DFT results

Cl6 Li1 Np1 (R$\bar{3}$) was studied in r2SCAN+rVV10, where its μ_0M_s equals 0.12 T.
Ge2 Sc5 Se2 (Cmce) was studied in r2SCAN, where its μ_0M_s equals 0.16 T and its spin polarization at the Fermi level equals -24 %.
Cd1 Cs2 Li1 Sb2 (Ibam) was studied in r2SCAN+rVV10, where its μ_0M_s equals 0.025 T and its spin polarization at the Fermi level equals -6 %.
Within r2SCAN+rVV10, PuO2(SeO3) (P21/m) is found to have a μ_0M_s of 0.23 T.